Computed values

## Cd3HgSe3S (space group Amm2)
DFT (r2SCAN) results
average bond length from Se to its 4 closest atoms: 2.654 Å

## Ag4Si2SeSTe4 (space group Cm)
hybrid DFT (HSE06) results
average bond length from Se to its 4 closest atoms: 2.555 Å
average bond length from S to its 4 closest atoms: 2.446 Å